At the r2SCAN+rVV10 level, gadolinium copper tin telluride (GdCuSnTe3) [Cmcm, #63] shows a number of electrons in occupied 5d states per Gd atom of 2.1, a number of electrons in occupied 4f states per Gd atom of 7.1, a normalized first moment of the occupied Gd 4f projected density of states about the VBM of -5.46 eV, a number of electrons in occupied 3d states per Cu atom of 9.8, a normalized first moment of the occupied Cu 3d projected density of states about the VBM of -2.30 eV and a number of electrons in occupied 5s states per Sn atom of 1.9.